1. SrTi₄O₈ in C2/m, no. 12: r²SCAN+U elastic tensor component C46 -1.7 GPa
2. SrNi₂P₄ in I4/mmm, no. 139: r²SCAN elastic tensor component C11 177 GPa, elastic tensor component C12 93.3 GPa, elastic tensor component C13 75.6 GPa, elastic tensor component C33 165 GPa, elastic tensor component C44 54.0 GPa, elastic tensor component C66 48.4 GPa
3. C₁₃H₁₃NO in P1̄, no. 2: r²SCAN+rVV10 elastic tensor component C11 17.8 GPa, elastic tensor component C12 12.8 GPa, elastic tensor component C13 8.6 GPa, elastic tensor component C22 15.5 GPa, elastic tensor component C23 6.8 GPa, elastic tensor component C33 37.0 GPa
4. Fe6OF11 in P1: r²SCAN+U elastic tensor component C11 134 GPa, elastic tensor component C12 99.2 GPa, elastic tensor component C13 97.7 GPa, elastic tensor component C22 154 GPa, elastic tensor component C23 89.8 GPa, elastic tensor component C33 171 GPa
5. SrAgSbTe₃ in P2₁/m, no. 11: r²SCAN+rVV10 elastic tensor component C44 16.4 GPa, elastic tensor component C55 14.8 GPa, elastic tensor component C66 33.9 GPa, elastic tensor component C15 -3.0 GPa, elastic tensor component C25 -0.8 GPa, elastic tensor component C35 -0.2 GPa
6. scheelite-type GdVO₄: r²SCAN elastic tensor component C16 25.6 GPa
7. Sc₂Te in Immm, no. 71: r²SCAN elastic tensor component C11 128 GPa, elastic tensor component C12 25.4 GPa, elastic tensor component C13 46.4 GPa, elastic tensor component C22 137 GPa, elastic tensor component C23 39.9 GPa, elastic tensor component C33 127 GPa
8. CuAu-ordered InGaSb₂: r²SCAN+rVV10 elastic tensor component C11 90.9 GPa, elastic tensor component C12 20.5 GPa, elastic tensor component C13 37.8 GPa, elastic tensor component C33 76.3 GPa, elastic tensor component C44 34.8 GPa, elastic tensor component C66 18.6 GPa
9. In₂CrVO₆ in R3, no. 146: r²SCAN+U elastic tensor component C11 328 GPa, elastic tensor component C12 182 GPa, elastic tensor component C13 131 GPa, elastic tensor component C33 244 GPa, elastic tensor component C44 61.2 GPa, elastic tensor component C14 17.3 GPa
10. SrNiPN in P4/nmm, no. 129: r²SCAN elastic tensor component C11 199 GPa, elastic tensor component C12 75.3 GPa, elastic tensor component C13 70.2 GPa, elastic tensor component C33 239 GPa, elastic tensor component C44 64.6 GPa, elastic tensor component C66 65.1 GPa
11. Y₂Rh₂Sn in C2/c, no. 15: r²SCAN elastic tensor component C44 28.4 GPa, elastic tensor component C55 33.7 GPa, elastic tensor component C66 46.7 GPa, elastic tensor component C15 -15.5 GPa, elastic tensor component C25 5.1 GPa, elastic tensor component C35 -2.6 GPa
12. SrMgV(PO₄)₂ in P1̄, no. 2: r²SCAN+U elastic tensor component C11 197 GPa, elastic tensor component C12 60.0 GPa, elastic tensor component C13 58.5 GPa, elastic tensor component C22 81.9 GPa, elastic tensor component C23 65.7 GPa, elastic tensor component C33 151 GPa
13. Ti₃C₂S in P6₃/mmc, no. 194: r²SCAN elastic tensor component C11 405 GPa, elastic tensor component C12 100 GPa, elastic tensor component C13 116 GPa, elastic tensor component C33 399 GPa, elastic tensor component C44 168 GPa
14. SrMnP₂O₇ in P2₁/c, no. 14: r²SCAN+U elastic tensor component C11 126 GPa, elastic tensor component C12 53.0 GPa, elastic tensor component C13 42.4 GPa, elastic tensor component C22 132 GPa, elastic tensor component C23 36.8 GPa, elastic tensor component C33 99.4 GPa
15. MgZnSe₂ in Pnma, no. 62: r²SCAN+rVV10 (remark: elastically unstable) elastic tensor component C44 7.3 GPa, elastic tensor component C55 -1.1 GPa, elastic tensor component C66 13.5 GPa
16. ZnFeO(PO₄) in Cc, no. 9: r²SCAN+U and HSE06 elastic tensor component C44 58.7 GPa, elastic tensor component C55 61.3 GPa, elastic tensor component C66 43.8 GPa, elastic tensor component C15 22.8 GPa, elastic tensor component C25 -19.3 GPa, elastic tensor component C35 -12.4 GPa
17. Ca(SCN)2 in C2/c: r²SCAN elastic tensor component C46 -9.9 GPa
18. C₂₀H₁₈N₂O₆ in P1̄, no. 2: r²SCAN+rVV10 elastic tensor component C45 7.4 GPa, elastic tensor component C46 -3.5 GPa, elastic tensor component C56 -3.5 GPa
19. Ba₂InSbP in P2₁/m, no. 11: r²SCAN+rVV10 elastic tensor component C44 10.1 GPa, elastic tensor component C55 11.4 GPa, elastic tensor component C66 11.8 GPa, elastic tensor component C15 3.3 GPa, elastic tensor component C25 0.2 GPa, elastic tensor component C35 2.1 GPa
20. ScPd₆Sb₂ in C2/m, no. 12: r²SCAN elastic tensor component C11 174 GPa, elastic tensor component C12 111 GPa, elastic tensor component C13 125 GPa, elastic tensor component C22 163 GPa, elastic tensor component C23 130 GPa, elastic tensor component C33 193 GPa
21. Ca₂Pt₇AlP₃ in I4̄m2, no. 119: r²SCAN elastic tensor component C11 238 GPa, elastic tensor component C12 125 GPa, elastic tensor component C13 132 GPa, elastic tensor component C33 249 GPa, elastic tensor component C44 63.9 GPa, elastic tensor component C66 45.8 GPa
22. Ta4RhPt3 in C2/m: r²SCAN elastic tensor component C46 -14.9 GPa
23. Zr₄GaC₂As in P6̄m2, no. 187: r²SCAN elastic tensor component C11 267 GPa, elastic tensor component C12 81.7 GPa, elastic tensor component C13 97.8 GPa, elastic tensor component C33 245 GPa, elastic tensor component C44 105 GPa
24. YMnAlS₄ in Imma, no. 74: r²SCAN elastic tensor component C11 130 GPa, elastic tensor component C12 47.6 GPa, elastic tensor component C13 61.9 GPa, elastic tensor component C22 135 GPa, elastic tensor component C23 59.2 GPa, elastic tensor component C33 114 GPa